Ga₂BP₃ (No. 156) / DFT (PBEsol) (remark: without LO-TO splitting) / top zone-centre optical mode: 718 1/cm
TaNb₅Ir₂ (No. 139) / MS-PBEl / DOS near EF (about ±0.2 eV): 0.811 states/eV per atom
Cd2HgZn3Te6 (P3m1) / r2SCAN meta-GGA / lowest optical-branch frequency at the BZ center (negative for an imaginary mode): 18.41 1/cm
NbRu₃O₈ (No. 12), at 10 GPa / DFT (PBEsol) / DOS near EF (about ±0.4 eV): 0.679 states/eV per atom
La₃Pt₇B₂ (No. 166) / r2SCAN meta-GGA / NN Pt–B separation: 2.18 angstrom / dNN(Pt–Pt): 2.78 angstrom / NN La–Pt separation: 3.18 angstrom
Cs₃NaPt₂(CN)₈·3H₂O (11-1) surface (No. 15), top layer N, then N and C, from the bulk band edges / r²SCAN+rVV10 / surface electron affinity (EA): 3.43 eV
ZnBeSe₂ (No. 122), Zn_{Se} center / r²SCAN with HSE06 band edges / E(+/2+) - E_VBM: 1.41 eV / E_CBM - E(+/2+): 2.20 eV / E(0/+) - E_VBM: 1.81 eV / E_CBM - E(0/+): 1.80 eV / E(−/0) - E_VBM: 2.44 eV / E_CBM - E(−/0): 1.17 eV
MgCu₂SiS₂Se₂ (No. 42), Ga_{Si} center, 1/4 substitution / PET-OMAD-S (machine-learned potential) / energy of substitution: -0.03 eV
YRh(BO3)2 (R32) / r2SCAN meta-GGA / absolute ratio of negative- to positive-Grüneisen mode contributions to thermal expansion at 300 K, calculated with r²SCAN: 20 % / orientationally averaged coefficient of linear thermal expansion αL at 300 K from fully quasiharmonic r²SCAN calculations: 3.2 10⁻⁶/K
ZnFeSiO₄ (No. 63) / r²SCAN+U / largest sphere-integrated spin magnetic moment: 3.47 μB / average spin splitting in the highest 1 eV of occupied states: 0.003 eV / average spin splitting in the lowest 1 eV of unoccupied states: 0.005 eV / E(best non-AM order) − E(best AM order): 0.1 meV per magnetic atom
potassium hydride (KH) (No. 225), Sr_{K} center, reservoirs: phases into which the host would decompose / r²SCAN with HSE06 band edges / defect formation energy of the +1 charge state for EF at the valence band edge: -2.71 eV / defect formation energy of the 0 charge state for EF at the valence band edge: 1.57 eV
NbRu3P2 (Pmc21) / r2SCAN meta-GGA / Vzz at the Nb nucleus: -6.91 ×10²¹ V/m² / quadrupole asymmetry parameter for niobium: 0.24 / magnitude of the Nb quadrupole coupling constant: 53.5 MHz / position of the highest-frequency peak in the niobium NQR spectrum: 8.87 MHz